First-principles data

compound; symmetry; theory; absorption cross section per unit volume of a small sphere in water from 400 to 700 nm [μm²/μm³]; absorption cross section per unit volume of a small sphere in water from 700 to 1350 nm [μm²/μm³]
HoGa2; P6/mmm, no. 191; r²SCAN; 13; 7.4
TiCuZn2; P4/mmm; r²SCAN; 16; 7.2
Al4Si; I4/m; r²SCAN; 2.9; 0.82
CuSi; Immm, no. 71; r²SCAN; 17; 5.0
ZrTiNb; C2/m, no. 12; r²SCAN; 13; 3.9
PdAuZn4; C2/m, no. 12; r²SCAN; 22; 2.1
HfZn2Al3; Cmmm, no. 65; r²SCAN; 7.8; 3.9
Ti5WSn2; I4/mmm, no. 139; r²SCAN; 11; 4.7
Zr8C3N2; C2/m, no. 12; r²SCAN; 18; 5.6
Sr2Au4Ga3Bi; P-4m2; r²SCAN; 23; 5.0
Ta4Mo; I4/mmm, no. 139; r²SCAN; 14; 5.9
ordered YIn0.75Al0.25; P4/mmm, no. 123; r²SCAN; 14; 3.6
La6As5F; C2/m, no. 12; r2SCAN+rVV10; 9.8; 12
Au2SnBi; R3m; r2SCAN+rVV10; 9.8; 2.5
La2PdGe; P21/m, no. 11; r²SCAN; 18; 5.8
Ti3In; Pm-3n, no. 223; r²SCAN; 17; 4.5
CaCu4Si2; Cmmm, no. 65; r²SCAN; 23; 7.1
CaYPd5Ge2; P4/mmm, no. 123; r²SCAN; 23; 4.8
BaLa5Se6; C2/m; r2SCAN+rVV10; 24; 28
La6MgRu2; C2/m, no. 12; r²SCAN; 14; 5.0
PtBi2Te; Pnma, no. 62; r2SCAN+rVV10; 11; 3.3
CeRuB2; Pnma, no. 62; r²SCAN; 11; 3.8
Ti3Ru2Au; P4/mmm, no. 123; r²SCAN; 9.4; 4.3
WB2; Pmmn; r²SCAN; 12; 5.5